First-principles data

* La2Ni3PtSb4 in P-4m2, no. 115: r2SCAN meta-GGA Vzz at the La nucleus 1.02 ×10²¹ V/m², EFG asymmetry parameter η at the La site 0.13, La quadrupolar coupling magnitude 5.08 MHz, highest pure quadrupole resonance frequency of lanthanum 1.09 MHz
* C11H9N5S in P-1, no. 2: r2SCAN+rVV10 3p orbital population per S atom (occupied states) 4.4, normalized first moment of the occupied S 3p projected density of states about the VBM -1.51 eV
* Ti5CuNi2 in I4/mmm, no. 139: r2SCAN+rVV10 heat of formation -0.11 eV atom⁻¹
* CuGaO in C2/m, no. 12: r2SCAN meta-GGA heat of formation -1.13 eV atom⁻¹
* Au3ScO6 in P-1, no. 2, temperature: 900, bands: hse06, carriers: electrons, doping: 19: phonons at Γ and the response to a field (r2SCAN) AMSET input static dielectric constant ε0 11.5, effective polar optical phonon energy 43 meV
* Mg2Pt2Ga in C2/c: r2SCAN meta-GGA spectral width of the indefinite-permittivity range 0.00 eV, mean imaginary part of the interband dielectric function from 800 to 2500 nm 44
* YPoBr in Pmmn, no. 59: HSE06 hybrid DFT calculated direct gap Eg^dir 1.72 eV, calculated band gap including spin-orbit coupling 0.99 eV, calculated lowest direct bandgap including spin-orbit interaction 1.24 eV
* LaEuMn2O6 in P4/mmm, no. 123: DFT (PBEsol) V/N 11.1 Å3/atom
* CF4 in C2/c, no. 15: GW (G0W0@r2SCAN) calculated band-gap energy 15.59 eV
* Gd2S3-type Sc2O3, hole-type charge carriers: r2SCAN with spin–orbit coupling S (600 K, doping 1e+18 cm⁻³) 753 uV/K, S (600 K, doping 1e+19 cm⁻³) 555 uV/K, S (600 K, doping 1e+20 cm⁻³) 357 uV/K, S (600 K, doping 1e+21 cm⁻³) 160 uV/K
* domeykite (Cu3As), (100) face: r2SCAN meta-GGA E_surf 0.92 J/m2
* Mg3BeGa5 in P-62m, no. 189: r2SCAN meta-GGA decomposition energy ΔEd (compound minus competing phases) 58 meV/atom, D(EF) 0.24 per eV per atom
* Ce2CuGe6 in Amm2, no. 38: r2SCAN meta-GGA Ce 5d partial density of states at the Fermi level per eV per Ce atom 0.35, Ce 4f partial density of states at the Fermi level per eV per Ce atom 1.07, Cu 3d partial density of states at the Fermi level per eV per Cu atom 0.072, Ge 4s partial density of states at the Fermi level per eV per Ge atom 0.028, Ge 4p partial density of states at the Fermi level per eV per Ge atom 0.21
* Mn2FeCo2IrAl2 in P-4m2, no. 115: r2SCAN meta-GGA abs. cross section per particle volume (small sphere in water, 400–700 nm) 11 μm²/μm³, abs. cross section per particle volume (small sphere in water, 700–1350 nm) 4.7 μm²/μm³
* NdBO3 in P-1: r2SCAN meta-GGA centre of the most intense infrared absorption band 1326 1/cm, IR intensity of the most intense mode 1156 km/mol, total IR intensity 4580 km/mol, frequency of the highest polar LO mode 1449 1/cm
* CdGa4P4S in R3m: r2SCAN with spin–orbit coupling 900 K thermoelectric power (TEP) without doping -474 uV/K
* Sc12MgFe6 in Im-3, no. 204: r2SCAN meta-GGA free-carrier plasma frequency 1.88 eV, rms band velocity at the Fermi level 1.66 ×10⁵ m/s, λ × ρ0 25.2 ×10⁻¹⁶ Ω m², current spin polarisation P 23 %
* Zr6MoTe2 in P-62m, no. 189: r2SCAN meta-GGA density of states at the Fermi level with spin-orbit coupling 0.86 per eV per atom
* La5Y3P8 in R-3m: r2SCAN+rVV10 Vzz at the Y nucleus 0.30 ×10²¹ V/m², EFG asymmetry parameter η at the Y site 0.08
* BiAuSe2 in P2/m, (001) surface: r2SCAN+rVV10 E_surf 0.16 J/m2
* EuCu6P2 in P4/mmm, no. 123: r2SCAN meta-GGA heat of formation -0.38 eV atom⁻¹
* diamond cubic Si in Fd-3m, Ga on Si's site next to Se on Si's site: HSE06 hybrid DFT M_tot (q = +1) 0 μ_B, M_tot (q = 0) 1 μ_B
* Sn2SiGeO8 in I-4m2, no. 119: r2SCAN+D3(BJ)-ATM heat of formation -2.03 eV atom⁻¹
* Li2BaGeTe4 in I-42m, no. 121: r2SCAN+rVV10 Bader partial charge averaged over Li sites 0.89 e, Bader partial charge averaged over Ba sites 1.43 e, Bader partial charge averaged over Ge sites 0.49 e, Bader partial charge averaged over Te sites -0.92 e